First-principles data

DFT-PBEsol run on La3YBi4 (space group Cmmm), +6.75% shear strain between [100] and [001] finished: lowest zone-center optical phonon frequency (negative if imaginary) = 42.74 cm^-1
DFT-r2SCAN run on Hf₂IrAl₃ (space group R-3m, No. 166) finished: enthalpy of formation = -0.78 eV per atom
DFT-r2SCAN run on BaCaAu₂Al₂ (space group P-3m1, No. 164) finished: enthalpy of formation = -0.64 eV per atom
DFT-HSE06 run on SrSc₂Te₄ (space group P2₁/m, No. 11), Cl_Te center (next to 3 Sc), 1 in 16 (remark: doubtful) finished: net spin magnetic moment per cell = 0.000 Bohr magnetons, maximum local spin moment = 0.000 Bohr magnetons
mBEEF run on K₂TiH₅ (space group P4/mmm, No. 123) (remark: doubtful: it includes the strain energy of another functional's geometry) finished: enthalpy of formation = -0.20 eV per atom
r²SCAN+SOC run on CoPd5Pt6 (space group Immm) finished: anisotropy energy E_ani = 3.3 meV per magnetic atom, hardness parameter κ = 5.24, theoretical (BH)_max = 27 kJ/m³, spin magnetisation = 0.37 T
r²SCAN+SOC run on AgCu (space group P4mm, No. 99), Au_Ag center (site 2 of 5), 1 in 20 finished: DOS within ~0.4 eV of EF = 0.273 states/eV per atom
DFT-r2SCAN run on Ca₂ZnAsP (space group Cmc2₁, No. 36) finished: electron effective mass for density of states calculations = 0.55 mₑ, effective density of states at the conduction band edge at 300 K = 1e+19 cm^-3, energy distance from the lowest conduction band to the next = 0.96 eV, mh* = 0.48 mₑ, hole DOS effective mass = 0.56 mₑ, Nv at 300 K = 1e+19 cm^-3
r²SCAN+rVV10 run on melt-quenched amorphous Zn₀.₄₂Ge₀.₂₉W₀.₂Ga₀.₀₉O₁.₇₃₅ (remark: a learned potential made the glass) finished: harmonic vibrational heat capacity per unit mass at 500 K = 0.502 J/g·K, harmonic vibrational heat capacity per unit mass at 600 K = 0.521 J/g·K
DFT-r2SCAN run on Mg3Hg2Te5 (space group R3m), at 1 GPa finished: lowest zone-center optical phonon frequency (negative if imaginary) = 15.98 cm^-1
DFT-r2SCAN run on Zr₃ZnC (space group Cmcm, No. 63) finished: color coordinate L* = 72, redness (a*) = 4, b* coordinate in CIELAB colour space = 9, C*ab = 10
DFT-HSE06 run on SrGe₀.₂₅Si₀.₇₅O₃ (space group C2/c, No. 15), substitutionally disordered alloy finished: computed energy band gap = 5.93 eV